First-principles data

Calculations on HgFr2Se [Fm-3m] with r²SCAN+rVV10 yield an energy above hull of 42 meV/atom, a density of 7.46 g/cm³ and a formation energy with spin-orbit coupling of -0.882 eV/atom.
With DFT (r2SCAN), we obtain for Tl2MnTe3O12 [R-3m] an energy above hull of 0.0 meV/atom, a cohesive energy of 3.89 eV/atom, a density of 6.87 g/cm³ and a formation energy with spin-orbit coupling of -1.170 eV/atom.
With r²SCAN+rVV10, we obtain for ZrSCl3 [P2/c] an energy above hull of 63 meV/atom, a cohesive energy of 4.45 eV/atom and a density of 2.91 g/cm³.
With DFT (r2SCAN), we obtain for ZnMgSeS [R3m] an energy above hull of 26 meV/atom, a cohesive energy of 3.40 eV/atom and a density of 3.66 g/cm³.